Computed values

crystal	symmetry	functional	remark	net moment [μB/formula unit]
Mg3Co2Ga	P4/mmm	DFT-PBEsol	another spin order may be lower	0.90
TiHf6AlN10	Cm, No. 8	DFT-r2SCAN	-	0.00
AgEu4As	Cmmm, No. 65	HSE06+D3(BJ)	another spin order may be lower	29.74
Sc3SbTe2	Immm, No. 71	r2SCAN+rVV10	-	0.00
Pb2GeS3	P21/m	r2SCAN+rVV10	-	0.00
RuLaCa2Ba	P4/mmm, No. 123	DFT-r2SCAN	-	1.08
BaSrPtGaO2	P4/nmm	DFT-r2SCAN	-	0.00
NiAuO2	R-3m, No. 166	DFT-HSE06	-	1.00
Ti8AlBi2	C2/m	DFT-r2SCAN	-	0.00
Pb2HgO2I2	C2/m	optB86b-vdW	-	0.00
CrNaCs2As2	Ibam, No. 72	r2SCAN+rVV10	-	3.0
Sc2ReSi2	P4/mbm	DFT-r2SCAN	-	0.00